Calculated properties

Y4SiGeS2 (I-4m2) was studied in HSE06, where its cell volume per atom equals 23.2 A^3/atom.
RbCeGaS₄ (P2₁/m) was studied in HSE06, where its calculated bandgap equals 1.31 eV.
In₂S₅ (Cc) was studied in r2SCAN + spin-orbit coupling, where its Seebeck coefficient at zero doping and T = 900 K equals -600 uV/K.
Within r2SCAN, La₆In₅Sn (Immm) is found to have a plasma frequency ω_p of 2.73 eV, a root-mean-square Fermi velocity of 4.71 ×10⁵ m/s, an interconnect figure of merit ρλ of 36.8 ×10⁻¹⁶ Ω m², a minimum plasma frequency of 2.50 eV, a max. plasma freq. of 2.98 eV and an electrical resistivity times electron mean free path (ρ·λ) for transport along the best axis of 30.3 ×10⁻¹⁶ Ω m².
Sc₅GeS₅ (C2/m) was studied in r2SCAN, where its crystallographic density D_x equals 3.48 g/cc, its ΔE vs. competing phases equals 6 meV atom⁻¹, its cohesive energy (E_coh) equals 5.50 eV per atom and its DOS(E_F) equals 0.21 per eV per atom.
Within r2SCAN, Ti₂Nb₃Zn₂ (C2/m) is found to have an E_form of -0.08 eV per atom.
Within r2SCAN, La₃SiO₂N₃ (Fmm2) (remark: signs depend on the cell's orientation) is found to have a Pockels coefficient r33 of -5.46 pm/V, a Pockels coefficient r13 of -2.12 pm/V, a Pockels coefficient r23 of -1.83 pm/V, a Pockels coefficient r42 of -1.49 pm/V and a Pockels coefficient r51 of -1.39 pm/V.
YIr₂Sn₂ (P4/nmm) was studied in r2SCAN, where its resistivity–mean free path product along the worst axis equals 37.6 ×10⁻¹⁶ Ω m².
Mg₄ZrTa₃N₈ (R3̄m) was studied in r2SCAN, where its elastic tensor component C11 equals 490 GPa, its elastic tensor component C12 equals 116 GPa, its elastic tensor component C13 equals 94.0 GPa, its elastic tensor component C33 equals 424 GPa, its elastic tensor component C44 equals 125 GPa and its elastic tensor component C14 equals 6.8 GPa.
PdSnSb (P2₁/c) was studied in r2SCAN, where its average interband contribution to Im(ε) in the 800–2500 nm range equals 39.
Within r2SCAN, a neutral As vacancy (site 3 of 3) in Ga9NAs8 (P31m) (36-atom cell, from the pure elements) is found to have an E_form of 3.10 eV.
Within mBEEF, Ba₃Sc₄O₉ (R3) (fixed Ba₃Lu₄O₉ cell) is found to have a calculated bandgap of 3.90 eV.